Simulation summary

Within r2SCAN, BaSiTeO6 (space group P312) is found to have a strongest Raman line of 743 cm-1, a strongest Raman line percent of area of 63, a strongest Raman line efficiency of 280 ×10⁻⁹ per cm per sr, a total Raman efficiency of 450 ×10⁻⁹ per cm per sr and a mean electronic permittivity of 3.17.